Simulation summary

RbYSe2 in R-3m, arsenic incorporated on the selenium sublattice (As_Se) by r2SCAN+rVV10, against HSE06's band edges -> defect's deepest level, from the nearer band edge 1.17 eV, defect's acceptor level, above the valence-band top 1.17 eV
HgCd2Te3 in Cc, interstitial aluminum (Al_i) by r2SCAN+rVV10, against HSE06's band edges -> defect's deepest level, from the nearer band edge 0.14 eV